DFT results

At the DFT (PBEsol) level, CdHgTe2 (R3m) shows a conventional cell volume (hexagonal axes, 24 atoms) of 830.0 Å³.
According to r2SCAN meta-GGA, cubic lutetium dihydride has a conventional cell volume (12 atoms) of 124.3 Å³.
At the r2SCAN+D3(BJ) level, TiW2O8 (P-3m1) shows a conventional cell volume of 164.7 Å³, a number of formula units Z of 1 and a volume per atom of 14.97 Å³.
At the PET-OMAD-S (machine-learned potential) level, In5P3Sb2 (Imm2) shows a conventional cell volume of 573.7 Å³ and a number of formula units Z of 2.
According to HSE06 hybrid DFT, magnesium sesquicarbide (C2/m) has a conventional cell volume (10 atoms) of 108.2 Å³.
According to DFT (PBEsol), SrAuAs (P-6m2) has a conventional cell volume of 73.14 Å³, a number of atoms in the cell of 3 and a volume per atom of 24.38 Å³.
At the r2SCAN meta-GGA level, LiTaIr2 (Fm-3m) shows a conventional cell volume of 228.8 Å³, a number of formula units Z of 4 and a volume per atom of 14.30 Å³.
At the r2SCAN meta-GGA level, Ca2Zn7 (R-3m) shows a conventional cell volume (hexagonal axes) of 963.9 Å³, a number of formula units Z of 6 and a volume per atom of 17.85 Å³.
At the DFT-LDA level, Sn3MgO4 (R3m) shows a conventional cell volume (hexagonal axes) of 787.2 Å³ and a number of formula units Z of 6.
At the r2SCAN meta-GGA level, AuIn4AlSe8 (P-42m) shows a conventional cell volume of 394.4 Å³ and a number of formula units Z of 1.
At the r2SCAN meta-GGA level, Ti3Cr2Ge3 (P63/mcm) shows a conventional cell volume (Z = 2) of 241.6 Å³ and a volume per atom of 15.10 Å³.
At the r2SCAN meta-GGA level, Sr2Ag5Sn3 (Ibam) shows a conventional cell volume of 996.4 Å³ and a number of formula units Z of 4.
According to GFN1-xTB (tight binding), Sn3Si5 (P-43m) has a conventional cell volume of 204.7 Å³, a number of atoms in the cell of 8 and a volume per atom of 25.58 Å³.
At the rev-vdW-DF2 level, platinum digermanide (Pnnm) shows a conventional cell volume of 110.9 Å³ and a number of atoms in the cell of 6.
At the r2SCAN meta-GGA level, Ba2TiOF6 (Cc) shows a conventional cell volume of 614.8 Å³ and a number of formula units Z of 4.
At the r2SCAN meta-GGA level, KAu4In6 (P-6m2) shows a conventional cell volume of 256.4 Å³, a number of formula units Z of 1 and a volume per atom of 23.31 Å³.